Simulation summary

Task: estimate the DFT-r2SCAN result for Al1 Be1 Ir2 (P4/mmm).
Answer: total moment μ_tot 0.00 μB per formula unit